With r2SCAN meta-GGA, we obtain for ZnAgSr (#62) a volume of the unit cell of 293.9 Å³ and a number of formula units Z of 4.
Calculations on VAuF6 (#148) with TM yield a cell volume (hexagonal axes) of 313.0 Å³ and a number of atoms in the cell of 24.
With TM, we obtain for GaCuSeTe (#24) a volume of the conventional unit cell (16 atoms) of 384.0 Å³.
With HSE06 hybrid DFT, we obtain for TaCs3S2Po2 (#42) a volume of the unit cell (32 atoms) of 1489 Å³.
With DFT (PBEsol), we obtain for PdCaO3 (#186) a conventional cell volume of 132.4 Å³ and a number of formula units Z of 2.
Calculations on ReRuB4 (Pmma) with r2SCAN meta-GGA yield a cell volume of 107.4 Å³ and a number of formula units Z of 2.
With PET-OMat-S (machine-learned potential), we obtain for Al5Ir4Ta (#123) a unit cell volume (10 atoms) of 143.3 Å³ and a volume per atom of 14.33 Å³.
Calculations on InFe2Sb (#4) with PET-OMat-S (machine-learned potential) yield a volume of the conventional unit cell of 140.6 Å³, a number of atoms in the cell of 8 and a volume per atom of 17.58 Å³.
Calculations on Sc3Rh4Al (R-3m) with r2SCAN meta-GGA yield a volume of the conventional unit cell (hexagonal axes) of 375.8 Å³ and a number of formula units Z of 3.
With r2SCAN meta-GGA, we obtain for Hf6NO (#148) a cell volume V (hexagonal axes) of 413.9 Å³, a number of atoms in the cell of 24 and a volume per atom of 17.25 Å³.
With r2SCAN meta-GGA, we obtain for NiPt3Co3 (#160) a volume of the unit cell (hexagonal axes) of 274.1 Å³, a number of formula units Z of 3 and a volume per atom of 13.05 Å³.
Calculations on AlBe7AsTe7 (#25) with r²SCAN+rVV10 yield a unit cell volume of 359.4 Å³ and a number of formula units Z of 1.